Computed values

Calculations on rhombohedral ordered Ga4P2.5Sb0.5Bi (R3m) with PET-OMAD-S (machine-learned potential) yield a conventional cell volume (hexagonal axes, 48 atoms) of 1133 Å³. With SCAN+rVV10, we obtain for tetragonal GaYLi2Te4 (I-4) a volume of the unit cell of 530.4 Å³, a number of atoms in the cell of 16 and a volume per atom of 33.15 Å³. With r2SCAN+rVV10, we obtain for orthorhombic YLuCl6 (Amm2) a volume of the unit cell of 372.3 Å³ and a number of formula units Z of 2. With PET-MAD-S 1.6 (machine-learned potential), we obtain for tetragonal V5Se4 (I4/m) a cell volume (Z = 2) of 285.4 Å³. With DFT-r2SCAN, we obtain for orthorhombic SnSi2C3 (Imm2) a conventional cell volume of 143.8 Å³ and a number of atoms in the cell of 12. Calculations on monoclinic MnKF4 (P21/c) with DFT-r2SCAN yield a unit-cell volume (Z = 4) of 340.3 Å³ and a volume per atom of 14.18 Å³. With DFT-r2SCAN, we obtain for monoclinic Ti3NiN4 (P21/m) a unit cell volume of 166.4 Å³ and a number of atoms in the cell of 16. Calculations on orthorhombic PbSn3S3Se (Pmmm) with r2SCAN+SOC yield a unit-cell volume of 204.4 Å³, a number of formula units Z of 1 and a volume per atom of 25.54 Å³.